Calculated properties

Within DFT (r2SCAN), Ti3Ru2Zn in P4/mmm is found to have an unscreened Drude plasma frequency ħω_p of 2.79 eV, a smallest principal Drude plasma energy ħω_p of 2.70 eV, a lowest volume plasmon energy Ep of 13.85 eV, a total solar absorptance of an opaque surface of 43 %, a visible transmittance T_vis at a film thickness of 10 nm of 17 % and a spectral width of the hyperbolic regime of 0.00 eV. TiTaCAs in P-3m1 was studied in DFT (r2SCAN), where its unscreened Drude plasma frequency ħω_p equals 2.78 eV, its lowest volume plasmon energy Ep equals 21.48 eV, its total solar absorptance of an opaque surface equals 45 %, its visible transmittance T_vis at a film thickness of 10 nm equals 26 %, its spectral width of the hyperbolic regime equals 0.00 eV and its average imaginary part of the interband relative permittivity (800–2500 nm) equals 42.